Calculated properties

Calculations on ordered Hg₀.₂₅Cd₀.₇₅Te(110) (space group P-43m, cubic) (Cd₂Te₂ termination above HgCdTe₂, from the bulk band edges) with r²SCAN+rVV10 yield a surface ionization potential of 5.4 eV.
With DFT (LDA), we obtain for MoSi2-type Au2Al (space group I4/mmm) (-0.5% biaxial strain in the (001) plane) a theoretical band gap of 0.0 eV. Experimentally, unstrained Au2Al (phase not stated) has a band gap of 0 eV (metallic, no gap).
With r²SCAN+rVV10, we obtain for ordered WS₁.₅Te₀.₅ (space group P3m1, trigonal) (uniaxial [11-20] strain of -2%) an energy relative to the unstrained structure of 5.615 meV/atom and a uniaxial normal stress (compression negative) of -4.661 GPa.
With DFT-r2SCAN, we obtain for La₃In₂Ge (space group P-3m1, trigonal) a reflectivity at 450 nm of 57 %, a reflectivity at 550 nm of 59 %, a reflectivity at 633 nm of 61 % and a reflectivity at 650 nm of 62 %.
With AM05, we obtain for Rb₂CrCl₂Br₂ (space group I4/mmm, tetragonal) (ferromagnetic) a density of states N(E) averaged over approximately EF ± 0.4 eV of 0.147 states/eV per atom, a spin polarization near the Fermi level of 100 % and a maximum spin magnetic moment on a single atom of 3.440 Bohr magnetons.
Calculations on CdAs₂ (cadmium diarsenide) (space group I4₁22, tetragonal) with PET-OMAD-S (machine-learned potential) (remark: without LO-TO splitting) yield a highest-frequency Γ mode without LO–TO splitting of 247 cm⁻¹.
With PET-OMAD-S (machine-learned potential), we obtain for Ta2TiN3 (space group Cm) a Voigt–Reuss–Hill shear modulus of 199.3 GPa, a Hill-averaged Young's modulus of 487.6 GPa, a ν_VRH of 0.223, a longitudinal wave velocity of the polycrystalline aggregate of 6.772 km/s, a polycrystalline transverse sound velocity of 4.042 km/s and a ΘD (elastic) of 613.1 K.
With DFT-r2SCAN, we obtain for Ca₂AuAl₇ (space group P4mm, tetragonal) an orbital-resolved DOS at EF for Ca 3d (eV⁻¹ per Ca atom) of 0.24, an orbital-resolved DOS at EF for Au 5d (eV⁻¹ per Au atom) of 0.049 and an orbital-resolved DOS at EF for Al 3p (eV⁻¹ per Al atom) of 0.20.
With DFT-r2SCAN, we obtain for the F_O–Zr_La complex in hexagonal lanthanum oxide (space group P-3m1, trigonal) a lowest energy found at a separation of 4.79 Å relative to the nearest-neighbor pair (charge state +2) of 0.19 eV and a lowest energy found at a separation of 5.15 Å relative to the nearest-neighbor pair (charge state +2) of 0.19 eV.
With r²SCAN+rVV10 with HSE06 band edges, we obtain for CaF₂(110) (Fm-3m) on top of LaTaO₄(100) (P2₁/c) a hole barrier from the film into the substrate of -2.48 eV and an electron barrier from the substrate into the film of 2.02 eV.
Calculations on Th₃Pd₁₂Hg (space group P4/mmm, tetragonal) with DFT-r2SCAN yield a net magnetization of 0.0 Bohr magnetons per atom.
Calculations on K4EuP2S8 (space group Ibam) with r²SCAN+rVV10 yield an average phonon frequency of the K atoms of 102 cm⁻¹, an average phonon frequency of the Eu atoms of 81 cm⁻¹, an average phonon frequency of the P atoms of 413 cm⁻¹ and an average phonon frequency of the S atoms of 223 cm⁻¹.
With full matrix elements in PBEsol, on HSE06's bands, we obtain for ordered Mg₀.₅Hg₀.₅Te (space group I-42d, tetragonal) (carriers: holes) a hole mobility calculated with full matrix elements of 57 cm²/(V s).
Calculations on C₃H₄N₂OS (space group P2₁/c, monoclinic) with r²SCAN+rVV10 yield a ΔHf of -0.3 eV/atom.
Calculations on ZrVSbO₇ (space group P2₁, monoclinic) with r²SCAN+rVV10 yield a density of 4.37 g/cc, an energy relative to the most stable decomposition products of 12 meV/atom and an atomization energy per atom of 5.90 eV/atom.
With DFT-r2SCAN, we obtain for LaPdInGa₂ (space group Imm2, orthorhombic) (+3% (100) biaxial strain) a cell volume per atom of 22 Å3/atom.